First-principles data

1. Ag₂STe₂ in C2/m, #12: r²SCAN ΔHf 0.0 eV per atom
2. Y2O2Se in P-3m1: r²SCAN root-mean-square displacement of yttrium along the c axis at 298 K 0.065 Å, 298 K rms displacement ⟨u_⊥c²⟩^(1/2) of yttrium atoms 0.065 Å, root-mean-square displacement of oxygen along the c axis at 298 K 0.073 Å, 298 K rms displacement ⟨u_⊥c²⟩^(1/2) of oxygen atoms 0.077 Å, root-mean-square displacement of selenium along the c axis at 298 K 0.068 Å, 298 K rms displacement ⟨u_⊥c²⟩^(1/2) of selenium atoms 0.075 Å
3. BrClOOs in Imm2, #44: HSE06 calculated Eg 1.8 eV
4. cubic HfW₂ (110) on cubic gallium phosphide (110): r²SCAN+rVV10 (remark: this method failed a lab check: work of separation) work of interfacial separation 3.71 J m⁻²
5. Rb5Gd2Sc3O10 in C2/m: r²SCAN+rVV10 modulus of rigidity (G) 58 GPa, Young's modulus of elasticity 146 GPa
6. AgPtZn₆ in P-6m2, #187: r²SCAN unscreened Drude plasma frequency ħω_p 7.94 eV, lowest unscreened intraband plasma energy over electric-field directions 7.73 eV, lowest plasmon energy 13.21 eV, quasi-static Q_LSPR (−ε1/ε2) at 633 nm 1.8, solar absorptance at zero transmittance 23 %, daylight transmission at 10 nm thickness 40 %
7. Bi₂S₃Sn₂Te₂ in P-3m1, #164: HSE06+D3 calculated Eg 0.2 eV
8. Ga₂MgO₆Te in C2/c, #15, T = 300 K: r²SCAN a-axis phonon thermal conductivity κph 7.1 W/mK, LTC along the b-axis 6.0 W/mK, c-axis phonon thermal conductivity kph 8.8 W/mK